RuPd3 [Pm-3m] was studied in r2SCAN+SOC, where its density of states within about 0.2 eV of the Fermi energy equals 1.449 states/eV per atom.
The XPS Pt 4f7/2 signal of SrPtSb [P-6m2] was studied in DFT-HSE06, where its binding energy relative to the Fermi level equals 69.91 eV.
Within PET-OMAD-S (machine-learned potential), Ca4Pt4ZnCd [Pmmn] (2 + 2 superlattice) is found to have a mean atomic volume of 21 Å3/atom.
Within r2SCAN+rVV10, Tl3NbS4 [P-1] is found to have a mean Bader charge on thallium atoms of 0.62 e, a mean Bader charge on niobium atoms of 1.91 e and a mean Bader charge on sulfur atoms of -0.94 e.
Within r2SCAN+rVV10, K2PtSe2 [Immm] is found to have a mean atomic volume of 26 Å3/atom.
Ba4Nb2TeO12 [R3m] (for T = 300 K) was studied in DFT-r2SCAN, where its phonon frequency at 50% of cumulative κ_lat (grain size 100 nm) equals 57 cm⁻¹ and its phonon frequency at 90% of cumulative κ_lat (grain size 100 nm) equals 229 cm⁻¹.
Within r2SCAN+rVV10, La3BiPO [P21/m] is found to have an ε′(633 nm) of 8.2 and an imaginary part of the dielectric function at 633 nm of 6.3.
Within r2SCAN shifted to the HSE06 gap with spin–orbit coupling, BaAgIrF6 [P312] is found to have a refractive index perpendicular to the c axis at 589 nm of 1.60 and a RI at 589 nm (along c) of 1.58.
Within r2SCAN with HSE06 band edges, an IrGe contact on Si (001) is found to have a φ_Bn of 0.82 eV and a φ_Bp of 0.30 eV.
Within r2SCAN with spin–orbit coupling, β-RhBi2 (remark: The undoped crystal's own electrons and holes change the coefficient by 10 μV/K or more up to 10²¹ per cm³ at 300 K, up to 10²¹ at 600 K and up to 10²¹ at 900 K, and the second set's often at heavier doping and lower temperature too. Those values hang on the overlap, and on giving electrons and holes the same relaxation time. HSE06 gives these bands no gap) is found to have an intrinsic σ/τ along the most conductive axis at 300 K of 70 ×10¹⁸ per Ω m s, an intrinsic σ/τ along the most conductive axis at 600 K of 73 ×10¹⁸ per Ω m s, an intrinsic σ/τ along the most conductive axis at 900 K of 76 ×10¹⁸ per Ω m s, a σ/τ (no doping, second principal direction, T = 300 K) of 30 ×10¹⁸ per Ω m s, a σ/τ (no doping, second principal direction, T = 600 K) of 35 ×10¹⁸ per Ω m s and a σ/τ (no doping, second principal direction, T = 900 K) of 42 ×10¹⁸ per Ω m s.
A random mixed crystal of Co2FeAl0.25Si0.75 [Fm-3m] was studied in DFT-r2SCAN, where its mean atomic volume equals 11 Å3/atom.
The Zr_{Si}-Ga_{Si} complex in α-quartz SiO2 [P3221] was studied in PBE0, where its complex binding energy for Ga_{Si}⁰ + Zr_{Si}⁰ ⇌ (Ga_{Si}-Zr_{Si})⁰ (positive = bound) equals 0.14 eV and its complex binding energy for Ga_{Si}¹⁻ + Zr_{Si}⁰ ⇌ (Ga_{Si}-Zr_{Si})¹⁻ (positive = bound) equals -0.13 eV.
Within the study of a defect (r2SCAN, against HSE06's band edges), the point defect Sb_{Te} in wurtzite BeTe is found to have an energy of formation of the defect with the Fermi energy at the gap centre, in the growth limit that favours it of 0.20 eV.
AgCuGa2Se4 [I-4] (for T = 300 K) was studied in DFT-r2SCAN, where its lattice thermal conductivity along the a axis within a single 100 nm grain equals 1.3 W/mK, its grain-interior phonon thermal conductivity parallel to b at 100 nm grain size equals 1.3 W/mK and its κ_L along c in a single 100 nm grain equals 1.1 W/mK.
Within DFT-r2SCAN, Sr2Zn3Ga2 [C2/m] is found to have an interband part of Im ε(ω) at a photon energy of 3 eV of 10 and an interband part of Im ε(ω) at a photon energy of 5 eV of 5.1.
Within PBE0, the Zr_{Hf}-Ba_{Hf} complex in monoclinic HfO2 (remark: the host may rearrange around Ba_Hf–Zr_Hf(0)) is found to have a (0/2-) transition level above the valence band of 1.95 eV.
Within HSE06 with spin–orbit coupling, mobile holes (h⁺) in ScNbS4 [C2/m] is found to have a highest power factor normalised by the relaxation time at 300 K of 12 ×10¹⁰ W/(m K² s), a highest power factor normalised by the relaxation time at 600 K of 31 ×10¹⁰ W/(m K² s) and a highest power factor normalised by the relaxation time at 900 K of 58 ×10¹⁰ W/(m K² s).
Within DFT-r2SCAN, BaSm2PtO5 [P4/mbm] (for T = 300 K) is found to have a median heat-carrier MFP of 12 nm, a median heat-carrier speed of 2.4 km/s and a median relaxation time of heat-carrying phonons of 5.6 ps.
Cu as a dilute alloying solute in Ti3SiN [Cmcm] was studied in DFT-r2SCAN (remark: it replaces Si; with a chemical potential of -2.0 eV for the replaced atom), where its enthalpy of dissolution of the solute from its elemental form equals -0.19 eV.
rhombohedral LiNbO3 [R3c] (strained +2.25% in shear between [0001] and [11-20]) was studied in PET-MAD-S 1.6 (machine-learned potential), where its strain energy equals 0.859 meV/atom and its tangential stress equals 1.198 GPa.
Within rev-vdW-DF2, the neutral point defect P_{Al} (next to 4 P) in GaAl5P3Sb3 [Pmm2] (pure-element reservoirs, 24-atom supercell) (remark: doubtful: it includes the strain energy of another functional's geometry) is found to have a formation energy E_f of 2.8 eV.
Within DFT-HSE06, O on C's site next to interstitial H in 3C-SiC [F-43m] is found to have a (3+/1+) transition level above the valence band of 0.43 eV and a (3+/1+) transition level below the conduction band of 1.79 eV.
Within DFT-PBEsol, Na2AgCl3 [Immm] (remark: doubtful) is found to have a hole effective mass (harmonic mean over directions) of 1.393 m_0.
Within r2SCAN shifted to the HSE06 gap with spin–orbit coupling, BiHgTeI [P3m1] is found to have a refractive index n (λ → ∞) of 3.54, a high-frequency dielectric constant of 12.5, a n(589 nm) of 3.92, a birefringence in the long-wavelength limit of 0.151, a birefringence at 589 nm of 0.452 and a photon energy hν at the 1 per micron onset of direct absorption of 0.60 eV.